formula, symmetry, system, functional, mean tensile surface stress (τ_11 + τ_22)/2 [N/m]
Al1 O5 Ti2(001) surface, "Cmcm, No. 63", Ti termination above O, r²SCAN, 0.0
ordered W0.75Mo0.25(100) surface, "Fm-3m, No. 225", half a plane of WMo termination above 2 W, r²SCAN, 3.6
C4H14MnN8O6(111) surface, "P-1, No. 2", "H (out of CH3N) termination above O, half a plane of H, half a plane of H, half a plane of H, O, N, CH2N (out of CH3N) and CH", r2SCAN+rVV10, 0.2
C3 Cr1 Sc2(010) surface, "Pbam, No. 55", C termination above Sc, r²SCAN, 0.3